CoAuIn₄ (space group P4/mmm, #123) by optB88-vdW => D(E) averaged from about 0.2 eV below to about 0.2 eV above E_F 0.638 states/eV per atom
SrCd₂O₃ (space group Cmmm, #65), cell parameters taken from SrCu₂O₃ by DFT-PBEsol => D(E) averaged from about 0.2 eV below to about 0.2 eV above E_F 0.262 states/eV per atom
Ti₂WCu (space group P4/mmm, #123) by DFT-HSE06 => D(E) averaged from about 0.2 eV below to about 0.2 eV above E_F 0.744 states/eV per atom, ⟨v_F⟩ 4.290 10⁵ m/s
SrMgAgSn2 (space group I-4m2), +3% uniaxial strain along [001], other dimensions held by DFT-r2SCAN => D(E) averaged from about 0.2 eV below to about 0.2 eV above E_F 0.218 states/eV per atom, ΔE vs. the undeformed cell 7.090 meV atom⁻¹, longitudinal stress in uniaxial tension (+) or compression (−) 2.722 GPa
ZrTi2Nb6 (space group C2/m), (110) surface, 8.3 Å film by DFT-PBEsol => D(E) averaged from about 0.2 eV below to about 0.2 eV above E_F 1.246 states/eV per atom
Zr₆CuP₂ (space group P6̄2m, #189) by DFT-PBEsol => D(E) averaged from about 0.2 eV below to about 0.2 eV above E_F 0.950 states/eV per atom, arithmetic mean of the Voigt and Reuss shear moduli 67.37 GPa, modulus of elasticity (Hill average) 173.6 GPa, second-order elastic constant C11 219.7 GPa, second-order elastic constant C12 98.08 GPa, second-order elastic constant C13 97.44 GPa
TaHfW3 (space group I4mm) by rMS-RPBEl => D(E) averaged from about 0.2 eV below to about 0.2 eV above E_F 0.862 states/eV per atom
A15 Cr₃Rh (space group Pm3̄n, #223), under biaxial strain of -1% in the (001) plane by DFT-r2SCAN => D(E) averaged from about 0.2 eV below to about 0.2 eV above E_F 1.467 states/eV per atom, ΔE vs. the undeformed cell 4.124 meV atom⁻¹, mean biaxial stress (tension positive) -5.545 GPa
TiW₃ (space group Immm, #71), cell parameters taken from TiCr₃ by DFT-r2SCAN => D(E) averaged from about 0.2 eV below to about 0.2 eV above E_F 0.470 states/eV per atom, ⟨v_F⟩ 7.221 10⁵ m/s
MnFeAu₄Ga₂ (space group P4/mmm, #123) by DFT-r2SCAN => D(E) averaged from about 0.2 eV below to about 0.2 eV above E_F 0.335 states/eV per atom, spin polarization P close to the Fermi level -12.38 %, max. atomic spin moment m_s 4.287 μB, orbital magnetic moment μ_L of the most magnetic species -0.002 μB
Ba₂SrPd (space group Immm, #71) by DFT-PBEsol => D(E) averaged from about 0.2 eV below to about 0.2 eV above E_F 0.621 states/eV per atom, arithmetic mean of the Voigt and Reuss shear moduli 9.29 GPa, modulus of elasticity (Hill average) 22.83 GPa, Poisson's ratio (Voigt–Reuss–Hill average) 0.228, polycrystalline P-wave velocity 2.481 km s⁻¹, speed of sound (shear waves, polycrystal) 1.472 km s⁻¹
MoCoPt₂ (space group P4/mmm, #123) by DFT-r2SCAN => D(E) averaged from about 0.2 eV below to about 0.2 eV above E_F 0.909 states/eV per atom, ⟨v_F⟩ 3.155 10⁵ m/s, spin polarization P close to the Fermi level 26.94 %, max. atomic spin moment m_s 1.808 μB